Computed values

At the r²SCAN level, actinium oxide (P$\bar{3}$m1) shows a B/G ratio of 2.69, a v$_l$ of 4.21 km/s, a sound velocity v$_T$ (shear mode) of 2.10 km/s, a Debye sound velocity v$_D$ of 2.35 km/s, a characteristic Debye temperature Θ of 266 K and a lower limit of lattice thermal conductivity of 0.67 W/m·K. According to r²SCAN, Sc$_5$CoGa$_2$ (Pbam) (remark: metallic, and in good metals electrons carry most of the heat) has a B/G ratio of 1.80, a v$_l$ of 5.47 km/s, a sound velocity v$_T$ (shear mode) of 3.09 km/s, a Debye sound velocity v$_D$ of 3.44 km/s, a characteristic Debye temperature Θ of 380 K and a lower limit of lattice thermal conductivity of 0.90 W/m·K. According to r2SCAN+rVV10, LaAuBi2 (I4/mmm) (remark: metallic, and in good metals electrons carry most of the heat) has a B/G ratio of 2.93, a v$_l$ of 2.93 km/s, a sound velocity v$_T$ (shear mode) of 1.42 km/s, a Debye sound velocity v$_D$ of 1.59 km/s, a characteristic Debye temperature Θ of 157 K and a lower limit of lattice thermal conductivity of 0.35 W/m·K. According to r²SCAN, Ba$_3$Y(BO$_3$)$_3$ (R$\bar{3}$) has a B/G ratio of 2.03, a v$_l$ of 5.10 km/s, a sound velocity v$_T$ (shear mode) of 2.78 km/s, a Debye sound velocity v$_D$ of 3.11 km/s, a characteristic Debye temperature Θ of 380 K and a lower limit of lattice thermal conductivity of 1.0 W/m·K.